Computed values

We ran r2SCAN+rVV10 on I4/mmm Y₂BiO₂(101) on a Cmcm ZrSi₂(001) substrate and found that its work of separation per unit area is 1.25 J/m², its shortest nearest-neighbor distance across the interface is 1.80 angstrom and its contact potential difference V_CPD is -2.41 eV.

When Fm3̄m ScSb(100) on a Pbca ZnAs(001) substrate is calculated with r2SCAN+rVV10 (remark: this method failed a lab check: work of separation), the work of separation per unit area is 0.65 J/m².

When Fm-3m Cu(100) on Cmcm AgCuS(010) is calculated with r2SCAN+rVV10 (remark: this method failed a lab check: work of separation), the work of separation per unit area is 1.94 J/m².

When Cmcm NaAlF₄(010) on a Fm3̄m K₂S(110) substrate is calculated with r2SCAN+rVV10, the work of separation per unit area is 0.54 J/m², the shortest nearest-neighbor distance across the interface is 2.61 angstrom and the interfacial dipole is -0.32 eV.

We ran r2SCAN+rVV10 on Fm3̄m Co(100) on a Fm3̄m Th(100) substrate and found that its work of separation per unit area is 3.30 J/m², its shortest nearest-neighbor distance across the interface is 2.81 angstrom and its contact potential difference V_CPD is 0.890 eV.

We ran r2SCAN+rVV10 on Rh(001) on HfO2(101) (tetragonal zirconia structure) (remark: this method failed a lab check: a work of adhesion's change between two substrates) and found that its interface separation energy is 1.64 J/m², its metal–substrate work of adhesion Wa (not exceeding 2σ_metal) is 1.64 J/m² and its contact angle is 118 °.

When I4/m Ti₅Se₄(110) on a Fm3̄m TaN(100) substrate is calculated with r2SCAN+rVV10, the work of separation per unit area is 1.27 J/m², the shortest nearest-neighbor distance across the interface is 2.01 angstrom and the contact potential difference V_CPD is 0.520 eV.

We ran r2SCAN+rVV10 on P3̄m1 SrZn₂As₂(101̄1) on a P6₃mc GaN(101̄0) substrate and found that its work of separation per unit area is 1.13 J/m², its shortest nearest-neighbor distance across the interface is 1.96 angstrom and its interfacial dipole is -0.66 eV.

We ran r2SCAN+rVV10 on I4/mcm Mo₅Ge₃(110) on a R3̄m Bi(011̄5) substrate, coincidence cell 3 and found that its work of separation per unit area is 1.86 J/m², its shortest nearest-neighbor distance across the interface is 2.75 angstrom and its contact potential difference V_CPD is 0.548 eV.

We ran r2SCAN+rVV10 on P2₁/m MoTe₂(001) on an I4/mcm Mo₅Ge₃(101) substrate and found that its work of separation per unit area is 1.31 J/m², its shortest nearest-neighbor distance across the interface is 2.65 angstrom and its contact potential difference V_CPD is 0.292 eV.

We ran r2SCAN+rVV10 on P6₃/mmc Co(0001) on an Im3̄m W(100) substrate, coincidence cell 4 and found that its work of separation per unit area is 4.94 J/m², its shortest nearest-neighbor distance across the interface is 2.49 angstrom and its contact potential difference V_CPD is 0.492 eV.

When Pmmn Ag₃Sn(100) on a Cmcm Pd₃Te₂(021) substrate is calculated with r2SCAN+rVV10, the work of separation per unit area is 1.40 J/m², the shortest nearest-neighbor distance across the interface is 2.59 angstrom and the contact potential difference V_CPD is -0.223 eV.

When Cu(001) on anatase-type TiO₂(101) is calculated with r2SCAN+rVV10 (remark: this method failed a lab check: a work of adhesion's change between two substrates), the interface separation energy is 1.03 J/m², the metal–substrate work of adhesion Wa (not exceeding 2σ_metal) is 1.03 J/m² and the contact angle is 119 °.

We ran r2SCAN+rVV10 on Pm-3m Cu3Au(110) on P-4m2 InGaSb2(100) [zincblende (110)] (remark: this method failed a lab check: work of separation) and found that its work of separation per unit area is 1.80 J/m².

When P63/mmc La(0001) on P63/mmc MoS2(0001) is calculated with r2SCAN+rVV10 (remark: this method failed a lab check: work of separation), the work of separation per unit area is 1.44 J/m².

We ran r2SCAN+rVV10 on Ti(0001) on YB₆(111) (remark: this method failed its lab check) and found that its interface separation energy is 4.03 J/m² and its metal–substrate work of adhesion Wa (not exceeding 2σ_metal) is 4.03 J/m².

We ran r2SCAN+rVV10 on Pa3̄ RuS₂(100) on an I4̄2m Cu₂WS₄(001) substrate and found that its work of separation per unit area is 0.813 J/m², its shortest nearest-neighbor distance across the interface is 2.51 angstrom and its interfacial dipole is 0.144 eV.

We ran r2SCAN+rVV10 on Fm3̄m NaBr(100) on a Fm3̄m CrN(100) substrate and found that its work of separation per unit area is 0.417 J/m², its shortest nearest-neighbor distance across the interface is 3.04 angstrom and its interfacial dipole is -0.799 eV.

When Pm3̄m ScAl₃(110) on a P4̄m2 Ga₂AsP(100) [zincblende (110)] substrate is calculated with r2SCAN+rVV10 (remark: this method failed a lab check: work of separation), the work of separation per unit area is 2.00 J/m².

When Fm-3m Be2C(111) on R-3m RbYS2(0001) is calculated with r2SCAN+rVV10, the work of separation per unit area is 0.184 J/m², the shortest nearest-neighbor distance across the interface is 3.38 angstrom and the interfacial dipole is 0.339 eV.

When P6/mmm TaB₂(0001) on a R3m InSe(0001) substrate is calculated with r2SCAN+rVV10 (remark: this method failed a lab check: work of separation), the work of separation per unit area is 1.81 J/m².

We ran r2SCAN+rVV10 on Sn(100) on LiNbO₃(112̄0) (remark: this method failed a lab check: a work of adhesion's change between two substrates) and found that its interface separation energy is 0.370 J/m², its metal–substrate work of adhesion Wa (not exceeding 2σ_metal) is 0.369 J/m² and its contact angle is 112 °.

We ran r2SCAN+rVV10 on Fm3̄m BaSe(100) on a Fm3̄m SrS(100) substrate and found that its work of separation per unit area is 0.377 J/m², its shortest nearest-neighbor distance across the interface is 3.26 angstrom and its interfacial dipole is 0.0973 eV.

When Fm3̄m Ir(111) on a P6/mmm YSi₂(112̄0) substrate is calculated with r2SCAN+rVV10, the work of separation per unit area is 3.78 J/m², the shortest nearest-neighbor distance across the interface is 2.30 angstrom and the contact potential difference V_CPD is 1.83 eV.

We ran r2SCAN+rVV10 on R3̄m Ba₂PCl(101̄4) on a P4/nmm BaHBr(001) substrate and found that its work of separation per unit area is 0.541 J/m², its shortest nearest-neighbor distance across the interface is 3.14 angstrom and its interfacial dipole is -1.12 eV.

When P3̄m1 Ta₂C(011̄1) on a P6/mmm SrAg₅(101̄0) substrate is calculated with r2SCAN+rVV10, the work of separation per unit area is 2.14 J/m², the shortest nearest-neighbor distance across the interface is 2.53 angstrom and the contact potential difference V_CPD is 0.40 eV.

We ran r2SCAN+rVV10 on I4̄2d CdSiAs₂(110) on a Fd3̄m Ge(110) substrate and found that its work of separation per unit area is 1.88 J/m², its shortest nearest-neighbor distance across the interface is 2.42 angstrom and its interfacial dipole is -0.242 eV.

When Fm-3m ScB12(110) on I41/amd Sn(101) is calculated with r2SCAN+rVV10, the work of separation per unit area is 1.85 J/m², the shortest nearest-neighbor distance across the interface is 2.35 angstrom and the contact potential difference V_CPD is 0.000606 eV.

When P2₁/m Bi₂In₄S₉(001) on an I4̄2d CuGaSe₂(110) substrate is calculated with r2SCAN+rVV10, the work of separation per unit area is 0.759 J/m², the shortest nearest-neighbor distance across the interface is 2.25 angstrom and the interfacial dipole is -0.312 eV.

When Fm3̄m LiCl(100) on a P2₁/c TaON(100) substrate is calculated with r2SCAN+rVV10, the work of separation per unit area is 0.643 J/m², the shortest nearest-neighbor distance across the interface is 1.92 angstrom and the interfacial dipole is -1.18 eV.

We ran r2SCAN+rVV10 on P4̄m2 Ga₂AsP(112) [zincblende (110)] on a F4̄3m SiC(110) substrate and found that its work of separation per unit area is 2.34 J/m², its shortest nearest-neighbor distance across the interface is 1.98 angstrom and its interfacial dipole is -0.44 eV.

When P-3m1 PdTe2(0001) on P-3m1 CaZn2P2(0001) is calculated with r2SCAN+rVV10 (remark: this method failed a lab check: work of separation), the work of separation per unit area is 0.67 J/m².